When Ti₂CrIr (space group P4/mmm) is calculated with DFT-r2SCAN, the Ti-3d N(E_F) per eV per Ti atom is 0.42, the Cr-3d N(E_F) per eV per Cr atom is 0.70 and the Ir-5d N(E_F) per eV per Ir atom is 0.086.

We ran DFT-r2SCAN on Pd₅Ag₂Au₅ (space group C2/m) and found that its Pd-4d N(E_F) per eV per Pd atom is 0.49, its Ag-4d N(E_F) per eV per Ag atom is 0.064 and its Au-5d N(E_F) per eV per Au atom is 0.12.

We ran DFT-r2SCAN on HfZnIn₂ (space group P4/mmm) and found that its Hf-5d N(E_F) per eV per Hf atom is 0.57, its Zn-3d N(E_F) per eV per Zn atom is 0.008, its In-5s N(E_F) per eV per In atom is 0.031 and its In-5p N(E_F) per eV per In atom is 0.15.

When Ag5Al3 (space group Pmm2) is calculated with DFT-r2SCAN, the Ag-4d N(E_F) per eV per Ag atom is 0.051 and the Al-3p N(E_F) per eV per Al atom is 0.35.

When Fe₂Rh₉Pd (space group P4/mmm) is calculated with DFT-r2SCAN, the Fe-3d N(E_F) per eV per Fe atom is 0.45, the Rh-4d N(E_F) per eV per Rh atom is 1.19 and the Pd-4d N(E_F) per eV per Pd atom is 1.21.

When Ta2Co3Ge (space group P63/mmc) is calculated with DFT-r2SCAN, the Ta-5d N(E_F) per eV per Ta atom is 1.01, the Co-3d N(E_F) per eV per Co atom is 0.92, the Ge-4s N(E_F) per eV per Ge atom is 0.022 and the Ge-4p N(E_F) per eV per Ge atom is 0.14.

We ran r2SCAN+rVV10 on Ge₅As₂Te₈ (space group C2/m) and found that its Ge-4s N(E_F) per eV per Ge atom is 0.091, its Ge-4p N(E_F) per eV per Ge atom is 0.11, its As-4s N(E_F) per eV per As atom is 0.016, its As-4p N(E_F) per eV per As atom is 0.33, its Te-5s N(E_F) per eV per Te atom is 0.014 and its Te-5p N(E_F) per eV per Te atom is 0.24.

We ran r2SCAN+U on Ca3EuV4O12 (space group Pm) and found that its Ca-3d N(E_F) per eV per Ca atom is 0.005, its Eu-5d N(E_F) per eV per Eu atom is 0.021, its Eu-4f N(E_F) per eV per Eu atom is 3.54, its V-3d N(E_F) per eV per V atom is 0.26 and its O-2p N(E_F) per eV per O atom is 0.031.

When Sr₃Au₂Sn₃ (space group Cmcm) is calculated with DFT-r2SCAN, the Sr-4d N(E_F) per eV per Sr atom is 0.34, the Au-5d N(E_F) per eV per Au atom is 0.10, the Sn-5s N(E_F) per eV per Sn atom is 0.023 and the Sn-5p N(E_F) per eV per Sn atom is 0.56.

We ran DFT-r2SCAN on SrPd₂AsH (space group Cmcm) and found that its Sr-4d N(E_F) per eV per Sr atom is 0.20, its Pd-4d N(E_F) per eV per Pd atom is 0.28, its As-4s N(E_F) per eV per As atom is 0.029, its As-4p N(E_F) per eV per As atom is 0.44 and its H-1s N(E_F) per eV per H atom is 0.052.

We ran DFT-r2SCAN on Zr₂TiAgN (space group P4/mmm) and found that its Zr-4d N(E_F) per eV per Zr atom is 0.60, its Ti-3d N(E_F) per eV per Ti atom is 0.64, its Ag-4d N(E_F) per eV per Ag atom is 0.086 and its N-2p N(E_F) per eV per N atom is 0.035.

When Ti₆MoCo₅ (space group Immm) is calculated with DFT-r2SCAN, the Ti-3d N(E_F) per eV per Ti atom is 0.58, the Mo-4d N(E_F) per eV per Mo atom is 0.24 and the Co-3d N(E_F) per eV per Co atom is 0.21.

We ran r2SCAN+U on CoIrAsO₆ (space group P3̄1c) and found that its Co-3d N(E_F) per eV per Co atom is 0.023, its Ir-5d N(E_F) per eV per Ir atom is 0.60, its As-4s N(E_F) per eV per As atom is 0.019, its As-4p N(E_F) per eV per As atom is 0.011 and its O-2p N(E_F) per eV per O atom is 0.088.

When CaNi4P3 (space group P4/mmm) is calculated with DFT-r2SCAN, the Ca-3d N(E_F) per eV per Ca atom is 0.32, the Ni-3d N(E_F) per eV per Ni atom is 0.72 and the P-3p N(E_F) per eV per P atom is 0.36.

When Ca₃Ni₄B₄N₃ (space group I4/mmm) is calculated with DFT-r2SCAN, the Ca-3d N(E_F) per eV per Ca atom is 0.22, the Ni-3d N(E_F) per eV per Ni atom is 0.46, the B-2p N(E_F) per eV per B atom is 0.22 and the N-2p N(E_F) per eV per N atom is 0.13.

When Hf₈Co₃Pd (space group C222) is calculated with DFT-r2SCAN, the Hf-5d N(E_F) per eV per Hf atom is 0.62, the Co-3d N(E_F) per eV per Co atom is 0.42 and the Pd-4d N(E_F) per eV per Pd atom is 0.15.

When La₆CoPd₂ (space group P2₁/c) is calculated with DFT-r2SCAN, the La-5d N(E_F) per eV per La atom is 1.12, the La-4f N(E_F) per eV per La atom is 0.11, the Co-3d N(E_F) per eV per Co atom is 0.40 and the Pd-4d N(E_F) per eV per Pd atom is 0.099.

When Ag₄Au₄In (space group I4/mmm) is calculated with DFT-r2SCAN, the Ag-4d N(E_F) per eV per Ag atom is 0.047, the Au-5d N(E_F) per eV per Au atom is 0.079, the In-5s N(E_F) per eV per In atom is 0.14 and the In-5p N(E_F) per eV per In atom is 0.49.

We ran r2SCAN+rVV10 on SrScAs (space group P4/nmm) and found that its Sr-4d N(E_F) per eV per Sr atom is 0.47, its Sc-3d N(E_F) per eV per Sc atom is 0.83, its As-4s N(E_F) per eV per As atom is 0.010 and its As-4p N(E_F) per eV per As atom is 0.091.

When MgPd₆Al (space group P4/mmm) is calculated with DFT-r2SCAN, the Pd-4d N(E_F) per eV per Pd atom is 0.89 and the Al-3p N(E_F) per eV per Al atom is 0.12.

We ran DFT-r2SCAN on PrPt₂B₂C (space group I4/mmm) and found that its Pr-5d N(E_F) per eV per Pr atom is 0.58, its Pt-5d N(E_F) per eV per Pt atom is 0.27, its B-2p N(E_F) per eV per B atom is 0.19 and its C-2p N(E_F) per eV per C atom is 0.14.

We ran DFT-r2SCAN on Ag₈CuF₆ (space group P1̄) and found that its Ag-4d N(E_F) per eV per Ag atom is 0.034, its Cu-3d N(E_F) per eV per Cu atom is 0.13 and its F-2p N(E_F) per eV per F atom is 0.036.

We ran DFT-r2SCAN on Ti₃Zn₂ (space group I4/mmm) and found that its Ti-3d N(E_F) per eV per Ti atom is 1.11 and its Zn-3d N(E_F) per eV per Zn atom is 0.014.

We ran DFT-r2SCAN on HfZrSi (space group Ima2) and found that its Hf-5d N(E_F) per eV per Hf atom is 0.50, its Zr-4d N(E_F) per eV per Zr atom is 0.53 and its Si-3p N(E_F) per eV per Si atom is 0.089.

We ran DFT-r2SCAN on La₂CuIn₂ (space group C2/m) and found that its La-5d N(E_F) per eV per La atom is 1.01, its La-4f N(E_F) per eV per La atom is 0.11, its Cu-3d N(E_F) per eV per Cu atom is 0.13, its In-5s N(E_F) per eV per In atom is 0.023 and its In-5p N(E_F) per eV per In atom is 0.81.

We ran DFT-r2SCAN on Zr3Zn3O (space group Fd-3m) and found that its Zr-4d N(E_F) per eV per Zr atom is 1.11, its Zn-3d N(E_F) per eV per Zn atom is 0.018 and its O-2p N(E_F) per eV per O atom is 0.071.

We ran DFT-r2SCAN on BaIrO3 (space group C2/c) and found that its Ba-5d N(E_F) per eV per Ba atom is 0.050, its Ir-5d N(E_F) per eV per Ir atom is 1.15 and its O-2p N(E_F) per eV per O atom is 0.24.

We ran DFT-r2SCAN on CuSb₂ (space group Pnnm) and found that its Cu-3d N(E_F) per eV per Cu atom is 0.13, its Sb-5s N(E_F) per eV per Sb atom is 0.056 and its Sb-5p N(E_F) per eV per Sb atom is 0.47.

We ran DFT-r2SCAN on YAg₂Zn₉ (space group R3̄m) and found that its Y-4d N(E_F) per eV per Y atom is 0.68, its Ag-4d N(E_F) per eV per Ag atom is 0.039 and its Zn-3d N(E_F) per eV per Zn atom is 0.006.

We ran DFT-r2SCAN on Ba₃Pd₂Sn₄ (space group C2/m) and found that its Ba-5d N(E_F) per eV per Ba atom is 0.42, its Pd-4d N(E_F) per eV per Pd atom is 0.24, its Sn-5s N(E_F) per eV per Sn atom is 0.030 and its Sn-5p N(E_F) per eV per Sn atom is 0.60.

When LiAg₂Al (space group Fm3̄m) is calculated with DFT-r2SCAN, the Ag-4d N(E_F) per eV per Ag atom is 0.057 and the Al-3p N(E_F) per eV per Al atom is 0.58.

We ran DFT-r2SCAN on Ca₂Si₉B₃₆C (space group Cm) and found that its Ca-3d N(E_F) per eV per Ca atom is 0.094, its Si-3p N(E_F) per eV per Si atom is 0.51, its B-2p N(E_F) per eV per B atom is 0.17 and its C-2p N(E_F) per eV per C atom is 0.40.